Computed values

When K2TlPO4 [I-42m] is calculated with HSEsol, the cell volume V is 278.1 Å³ and the number of formula units Z is 2. When ZrIr₂Pd [P4/mmm] is calculated with LAK, the cell volume V (4 atoms) is 64.95 Å³. We ran r2SCAN+rVV10 on CaHgO₂ [R3̄m] and found that its cell volume V (hexagonal axes) is 203.4 Å³, its number of formula units Z is 3 and its volume per atom is 16.95 Å³. When InGa₅BAs₇ [R3m] is calculated with r2SCAN+rVV10+SOC, the cell volume V (hexagonal axes) is 924.9 Å³ and the number of atoms in the cell is 42. When Rh4PdAl5 [P4/mmm] is calculated with r2SCAN, the cell volume V is 134.3 Å³ and the number of atoms in the cell is 10. We ran r2SCAN on Cs₂Pt₃AgTl₄ [P6/mmm] and found that its cell volume V (10 atoms) is 397.8 Å³. When L12-ordered Fe₃Pt is calculated with PET-OMat-S (machine-learned potential), the cell volume V is 52.23 Å³, the number of formula units Z is 1 and the volume per atom is 13.06 Å³. When ZnMoO₄ [Fd3̄m] is calculated with r2SCAN, the cell volume V (Z = 8) is 628.8 Å³. When ZrTiV₃Ir [R3m] is calculated with PET-MAD-S 1.6 (machine-learned potential), the cell volume V (hexagonal axes, Z = 3) is 286.6 Å³. When GaAl₃P₃As [Pmm2] is calculated with PBEsol, the cell volume V is 167.8 Å³, the number of formula units Z is 1 and the volume per atom is 20.97 Å³. We ran r2SCAN on LaIrCu [P-6m2] and found that its cell volume V is 63.26 Å³ and its number of formula units Z is 1. When ScBa2NbO6 [P4/mmm] is calculated with MACE-MPA-0 (machine-learned potential), the cell volume V is 145.7 Å³ and the number of formula units Z is 1. When NiPt₅Te₁₂ [C2/m] is calculated with r2SCAN+rVV10, the cell volume V (Z = 2) is 928.8 Å³ and the volume per atom is 25.80 Å³. When LuZr2Ga3 [Cmcm] is calculated with r2SCAN, the cell volume V is 481.4 Å³ and the number of formula units Z is 4. We ran HSE06 on KAuS₃ [C2/c] and found that its cell volume V (Z = 4) is 596.9 Å³ and its volume per atom is 29.84 Å³. When Cs₃RbLi₂BiAs [P3m1] is calculated with HSE06 (remark: doubtful: it relaxed to a cell whose proportions differ from the given one's by over 8%), the cell volume V is 349.4 Å³ and the number of formula units Z is 1. We ran PET-OMat-S (machine-learned potential) on BaSr₃Ag₄P₂As₂ [Cm] and found that its cell volume V is 610.3 Å³ and its number of atoms in the cell is 24. We ran PET-OMat-S+D3(BJ) (machine-learned potential) on Sc₅InN₆ [P4/mmm] and found that its cell volume V (Z = 1) is 137.8 Å³. When CuBr₂ [C2/m] is calculated with r2SCAN+U+rVV10, the cell volume V is 150.1 Å³, the number of formula units Z is 2 and the volume per atom is 25.02 Å³. When MgCu2-type YPt₂ is calculated with r2SCAN, the cell volume V is 447.1 Å³ and the number of atoms in the cell is 24. We ran r2SCAN on Mg₂Cd₂ZnTe₅ [R3m] and found that its cell volume V (hexagonal axes) is 999.2 Å³ and its number of atoms in the cell is 30. We ran PET-OMat-S (machine-learned potential) on USb₂ [Pa3̄] and found that its cell volume V (Z = 4) is 411.7 Å³ and its volume per atom is 34.31 Å³. When Tl₂InSbS₄ [P4̄2c] is calculated with PET-OMAD-S (machine-learned potential), the cell volume V is 430.0 Å³ and the number of formula units Z is 2. We ran r2SCAN on Ba₇Hg₂Zn₄Hf₄O₂₁ [I4̄m2] and found that its cell volume V is 1188 Å³, its number of formula units Z is 2 and its volume per atom is 15.63 Å³.